{"formula": "ScInSn", "sg": "No. 63", "xc": "DFT-r2SCAN", "elastic stiffness C11 [GPa]": 124, "elastic stiffness C12 [GPa]": 34.9, "elastic stiffness C13 [GPa]": 64.0, "elastic stiffness C22 [GPa]": 112, "elastic stiffness C23 [GPa]": 28.2, "elastic stiffness C33 [GPa]": 132}
{"formula": "YZr5", "sg": "No. 38", "xc": "DFT-r2SCAN", "elastic stiffness C44 [GPa]": 48.4, "elastic stiffness C55 [GPa]": 36.6, "elastic stiffness C66 [GPa]": 36.2}
{"formula": "La2NiAl10", "sg": "No. 139", "xc": "DFT-r2SCAN", "elastic stiffness C11 [GPa]": 143, "elastic stiffness C12 [GPa]": 37.0, "elastic stiffness C13 [GPa]": 54.2, "elastic stiffness C33 [GPa]": 162, "elastic stiffness C44 [GPa]": 52.9, "elastic stiffness C66 [GPa]": 50.6}
{"formula": "TaV6Mo2", "sg": "No. 12", "xc": "DFT-r2SCAN", "elastic stiffness C46 [GPa]": -1.1}
{"formula": "La2CuPtO6", "sg": "No. 11", "xc": "DFT-r2SCAN", "elastic stiffness C44 [GPa]": 58.6, "elastic stiffness C55 [GPa]": 37.4, "elastic stiffness C66 [GPa]": 59.0, "elastic stiffness C15 [GPa]": 11.0, "elastic stiffness C25 [GPa]": 3.5, "elastic stiffness C35 [GPa]": 4.6}
{"formula": "La2Ag2In", "sg": "Cmmm", "xc": "DFT-r2SCAN", "elastic stiffness C44 [GPa]": 21.7, "elastic stiffness C55 [GPa]": 32.0, "elastic stiffness C66 [GPa]": 31.8}
{"formula": "Sr4MgAg3", "sg": "No. 25", "xc": "DFT-r2SCAN", "elastic stiffness C11 [GPa]": 33.8, "elastic stiffness C12 [GPa]": 21.5, "elastic stiffness C13 [GPa]": 20.8, "elastic stiffness C22 [GPa]": 42.1, "elastic stiffness C23 [GPa]": 21.7, "elastic stiffness C33 [GPa]": 35.8}
{"formula": "KHg", "sg": "P-1", "xc": "DFT-r2SCAN", "elastic stiffness C24 [GPa]": 2.7, "elastic stiffness C25 [GPa]": 0.3, "elastic stiffness C26 [GPa]": -2.6, "elastic stiffness C34 [GPa]": 0.7, "elastic stiffness C35 [GPa]": -0.8, "elastic stiffness C36 [GPa]": 0.3}